Calculated properties

With r²SCAN+rVV10, we obtain for amorphous Ta₀.₈₇Nb₀.₁₃Ox (remark: a learned potential made the glass) a density (d) of 7.050 g/cm^3, an E of 89.687 GPa, an average coordination number of the cations of 5.649, an average bond distance of 1.958 Å and an E_form of -3.001 eV atom⁻¹. Calculations on AlLaCaSiO₆ (F4̄3m) with DFT (r2SCAN) yield a theoretical density of 5.44 g/cm^3, a formation energy ΔE_cp relative to the most competing phases of 93 meV/atom and an atomisation energy per atom of 6.50 eV atom⁻¹. Calculations on Nd₂IrAg intermetallic (P2₁/m) with DFT (PBEsol) yield a theoretical density of 10.22 g/cm^3, a formation energy ΔE_cp relative to the most competing phases of -2 meV/atom and an electronic density of states at the Fermi level N(E_F) of 0.67 per eV per atom. Calculations on BeAl₂SnN₄ (beryllium aluminum tin nitride) (Pmn2₁) with r²SCAN+rVV10 yield a theoretical density of 4.64 g/cm^3 and an atomisation energy per atom of 5.35 eV atom⁻¹. With r²SCAN+rVV10, we obtain for Zn3SeO4F4 (P2/m) a theoretical density of 5.38 g/cm^3 and an atomisation energy per atom of 3.62 eV atom⁻¹. Calculations on amorphous Se₀.₃₈Sb₀.₂₂Ge₀.₂₁As₀.₁₉ with r²SCAN+rVV10 (remark: a learned potential made the glass) yield a mass per unit volume of 5.02 g/cm^3. With DFT (r2SCAN), we obtain for Zr₃Rh₂IrZn₃ intermetallic (P6̄2m) a theoretical density of 9.50 g/cm^3. With r²SCAN+rVV10, we obtain for CdZnSn2Sb4 (I-4) a theoretical density of 5.73 g/cm^3, a formation energy ΔE_cp relative to the most competing phases of 5 meV/atom, an atomisation energy per atom of 2.70 eV atom⁻¹ and an electronic density of states at the Fermi level N(E_F) of 0.00 per eV per atom.